Simulation summary

r²SCAN predicts that Zr2TiZn2 (space group Cmmm, No. 65) has a closest Zn–Zn contact distance of 2.49 Å, a Ti–Zn nearest-neighbor distance of 2.80 Å and a Zr–Zn nearest-neighbor distance of 2.87 Å.

r²SCAN predicts that Ti4Co3Ir (space group R-3m, No. 166) has a Ti–Co nearest-neighbor distance of 2.57 Å and a Ti–Ir nearest-neighbor distance of 2.63 Å.